Calculated properties

| formula | space group | functional | conventional cell volume [Å³] | number of atoms in the cell | volume per atom [Å³] |
|---|---|---|---|---|---|
| yttrium scandium sulfide YScS$_2$ | Fd-3m, cubic | PBEsol | 1195 | 64 | 18.67 |